Pt₃Sn₂Sb₄(101) slab in Pm | GGA-PBEsol | surface energy per unit area: 1.08 J m⁻²
EuGaGe in P63/mmc | r2SCAN meta-GGA | NN Ga–Ge separation: 2.51 Å | NN Eu–Ga separation: 3.08 Å | NN Eu–Ge separation: 3.15 Å
Ge₈Se₇S in P-1, vacancy on the selenium sublattice (VSe), Wyck. 2i, x/a = 0.39, y/b = 0.41, z/c = 0.65 | r2SCAN+rVV10 with HSE06 band edges (remark: further charges may be stable) | E_ZPL (electron capture, initial charge +2): 0.92 eV | lattice reorganization energy λ (e⁻ capture, initial q = +2): 0.45 eV | average vibrational quantum for electron capture by a centre of charge +2: 9 meV | lower bound on the HR factor for electron capture at charge +2: 47.5 | classical electron capture barrier ΔEb (initial charge +2): 0.12 eV | vertical emission energy for radiative electron capture by the +2 state: 0.47 eV
CoSi₂ in Pnnm | PET-OMat-S (machine-learned potential) | energy relative to the I4/mcm phase: 130.7 meV per atom
Sc₆AsP₂Sb₃ in C2/m, neutral vacancy on the antimony sublattice (VSb) (site 1 of 2), periodic cell with 36 atoms | BEEF-vdW | N(E) within ~0.4 eV of EF: 0.347 states/eV per atom
RbSe in Immm | PET-MAD-S 1.6 (machine-learned potential) | formation energy from the elements: -1.10 eV per atom
Rb₄IrO₄(100) slab in I4/m, 8.2 Å thick layer | HSE06 hybrid DFT (remark: not the ground state) | surface ionization potential: 2.22 eV
CuSe₄S₂Br₂ in P-1 | HSE06 hybrid DFT | max abs(m) in Cu atomic spheres: 0.47 μ_B